barium lutetium neptunium oxide (Ba2LuNpO6) (Fm-3m, no. 225) was studied in r2SCAN, where its sizes of spin moments (with spin-orbit coupling, Np) equals 1.68 μB.
sodium lanthanum tungsten oxide (NaLa2WO6) (P21/c, no. 14) was studied in r2SCAN+U, where its sizes of spin moments (with spin-orbit coupling, W) equals 0.41 μB.
Rb3GdI4Br2 (C2, no. 5) was studied in r2SCAN+rVV10, where its sizes of spin moments (with spin-orbit coupling, Gd) equals 6.95 μB and its net spin moment (with spin-orbit coupling) equals 6.98 μB per formula unit.
Within r2SCAN, radium scandium plutonium oxide (Ra2ScPuO6) (Fm-3m, no. 225) is found to have a sizes of spin moments (with spin-orbit coupling, Pu) of 2.54 μB.
Within r2SCAN+U, potassium strontium uranium oxide (K3Sr2UO6) (C2/m, no. 12) is found to have a sizes of spin moments (with spin-orbit coupling, U) of 0.85 μB and a net spin moment (with spin-orbit coupling) of 0.94 μB per formula unit.
Within r2SCAN, UGe2 (Cmmm) is found to have a sizes of spin moments (with spin-orbit coupling, U) of 2.01 μB.
Within r2SCAN, Ti2VAu (Ama2) is found to have a sizes of spin moments (with spin-orbit coupling, V) of 1.61 μB.
bismuth iron titanium oxide (Bi5FeTi3O15) (Cm, no. 8) was studied in r2SCAN+U, where its sizes of spin moments (with spin-orbit coupling, Fe) equals 3.87 μB.
BiCmS3 (Pnma, no. 62) was studied in r2SCAN, where its sizes of spin moments (with spin-orbit coupling, Cm) equals 6.48 μB.
nickel titanium telluride (Ni2TiTe3) (P21/m, no. 11) was studied in r2SCAN+rVV10, where its sizes of spin moments (with spin-orbit coupling, Ni) equals 0.27 μB.
Within r2SCAN, L12 Fe3Pt is found to have a sizes of spin moments (with spin-orbit coupling, Fe) of 3.11 μB, a sizes of spin moments (with spin-orbit coupling, Pt) of 0.38 μB and a net spin moment (with spin-orbit coupling) of 9.37 μB per formula unit.
Within r2SCAN, UP2O8Cl (C2/m, no. 12) is found to have a sizes of spin moments (with spin-orbit coupling, U) of 0.82 μB.
intermetallic HfTi (Cmcm, no. 63) was studied in r2SCAN, where its sizes of spin moments (with spin-orbit coupling, Ti) equals 0.19 μB and its net spin moment (with spin-orbit coupling) equals 0.16 μB per formula unit.
Within r2SCAN+rVV10, intermetallic BaSrBi (P4/nmm, no. 129) is found to have a sizes of spin moments (with spin-orbit coupling, Sr) of 0.20 μB.
Within r2SCAN+U, silver copper platinum oxide (Ag2CuPtO4) (P2/m, no. 10) is found to have a sizes of spin moments (with spin-orbit coupling, Cu) of 0.61 μB.
Within r2SCAN+rVV10, cesium thallium neptunium bromide (Cs3Tl2NpBr9) (P-3m1, no. 164) is found to have a sizes of spin moments (with spin-orbit coupling, Np) of 2.86 μB.
Within r2SCAN+rVV10, PuS2Br2 (C2/m, no. 12) is found to have a sizes of spin moments (with spin-orbit coupling, Pu) of 3.94 μB.
Within r2SCAN+U, RbU(SO4)2 (P63/mmc, no. 194) is found to have a sizes of spin moments (with spin-orbit coupling, U) of 2.51 μB and a net spin moment (with spin-orbit coupling) of 2.90 μB per formula unit.
chromium platinum antimonide (CrPt5Sb) (P4/mmm, no. 123) was studied in r2SCAN, where its sizes of spin moments (with spin-orbit coupling, Cr) equals 3.24 μB and its net spin moment (with spin-orbit coupling) equals 3.33 μB per formula unit.
Within r2SCAN, intermetallic TiRuSn (Pnma, no. 62) is found to have a sizes of spin moments (with spin-orbit coupling, Ti) of 0.34 μB and a net spin moment (with spin-orbit coupling) of 0.41 μB per formula unit.
Within r2SCAN, intermetallic Hf3Ti2Bi4 (C2/m, no. 12) is found to have a sizes of spin moments (with spin-orbit coupling, Ti) of 0.81 μB.
Within r2SCAN+rVV10, niobium molybdenum telluride (NbMoTe4) (Pm, no. 6) is found to have a sizes of spin moments (with spin-orbit coupling, Mo) of 0.39 μB.
Within r2SCAN+rVV10, KAgIBr6 (P1, no. 1) is found to have a sizes of spin moments (with spin-orbit coupling, Ag) of 0.16 μB.
Fe2IrPt (Cmmm) was studied in r2SCAN, where its sizes of spin moments (with spin-orbit coupling, Fe) equals 3.29 μB.
Within r2SCAN+rVV10, cesium tungsten sulfide (Cs3WS4) (Pnma, no. 62) is found to have a sizes of spin moments (with spin-orbit coupling, W) of 0.42 μB.
potassium cobalt uranium selenide (KCoUSe3) (Cmcm, no. 63) was studied in r2SCAN+rVV10, where its sizes of spin moments (with spin-orbit coupling, Co) equals 1.88 μB and its sizes of spin moments (with spin-orbit coupling, U) equals 1.88 μB.
Within r2SCAN, intermetallic NiPdAu2 (P4/mmm, no. 123) is found to have a sizes of spin moments (with spin-orbit coupling, Ni) of 0.77 μB.
Within r2SCAN+rVV10, Rb3ThPu2Se6 (C2/m) is found to have a sizes of spin moments (with spin-orbit coupling, Pu) of 4.95 μB and a net spin moment (with spin-orbit coupling) of 10.70 μB per formula unit.
Within r2SCAN, intermetallic Sr3Ni4Sn4 (I-43m, no. 217) is found to have a sizes of spin moments (with spin-orbit coupling, Ni) of 0.41 μB and a net spin moment (with spin-orbit coupling) of 1.98 μB per formula unit.
Within r2SCAN, YbRh(CO3)2 (P-1, no. 2) is found to have a sizes of spin moments (with spin-orbit coupling, Yb) of 0.40 μB, a sizes of spin moments (with spin-orbit coupling, Rh) of 1.14 μB and a net spin moment (with spin-orbit coupling) of 1.13 μB per formula unit.
protactinium fluoride (Pa2F9) (I-43m, no. 217) was studied in r2SCAN, where its sizes of spin moments (with spin-orbit coupling, Pa) equals 0.31 μB.
Within r2SCAN, intermetallic Hf4Co2Zn5 (P2/m, no. 10) is found to have a sizes of spin moments (with spin-orbit coupling, Co) of 0.64 μB.